When La5Co2Ag2 (space group Cmce) is calculated with r2SCAN meta-GGA, the unit cell volume (Z = 4) is 956.5 Å³.